First-principles data

We ran HISS on VCoGe2 [P4/nmm, #129] (-0.5% (001) biaxial strain) and found that its calculated band gap is 0.0 eV.
We ran HSEsol on KLaSiSe2S2 [P21, #4] and found that its calculated band gap is 3.4 eV.
When Cd2Hg3Te5 [R3m, #160] is calculated with BLYP, the calculated band gap is 0.0 eV.
We ran BLYP on TaNbWAg3 [Pm, #6] and found that its calculated band gap is 0.0 eV.